[r²SCAN+rVV10] yttrium indium sulfide (Y2InS) (R-3m): elastic stiffness constant C11 = 126 GPa, elastic stiffness constant C12 = 31.5 GPa, elastic stiffness constant C13 = 62.6 GPa, elastic stiffness constant C33 = 114 GPa, elastic stiffness constant C44 = 60.8 GPa, elastic stiffness constant C14 = 30.6 GPa
[r²SCAN+rVV10 with HSE06 band edges] BeTe(110) (F-43m)/Si(110) (Fd-3m): valence band offset of BeTe with respect to Si = -0.33 eV, conduction band offset of BeTe with respect to Si = 0.94 eV
[r²SCAN+SOC] gold indium tin antimonide (AuIn2Sn2Sb) (R-3m), (11-20) face, 10.8 Å thick layer (remark: doubtful: it includes the strain energy of another functional's geometry): γ_surf = 0.3 J/m2
[r²SCAN with hybrid band edges] amorphous Sm0.9Nb0.1O1.6 on GaN (remark: a learned potential made the glass; this method failed a lab check: barrier for electrons; 4f levels left out): ΔEc (barrier for electrons) = 1.30 eV
[TM] SrAlNbO5 (C2/c), Sn substituting for Nb, 1 in 4: calculated largest energy gap near the Fermi level = 3.479 eV, calculated energy gap between occupied and unoccupied states = 0.000 eV
[r²SCAN+rVV10 shifted to the HSE06 gap] CoTa2S6 (C2/m): long-wavelength refractive index = 3.85, high-frequency dielectric constant ε∞ = 14.8, n(589 nm) = 3.20, long-wavelength refractive-index anisotropy = 1.719, 589 nm birefringence = 0.947, photon energy at which the direct absorption coefficient reaches 1 μm⁻¹ = 0.76 eV
[r²SCAN+U] Co2P2O7 (P21/c): E_above_hull = 0.0 meV per atom, crystal density = 4.09 g/cc
[MACE-MPA-0 (machine-learned potential)] inverse Heusler AlCoMn2 (F-43m), under +1.8% shear between [110] and [001]: strain energy = 1.347 meV per atom, tangential stress = 2.045 GPa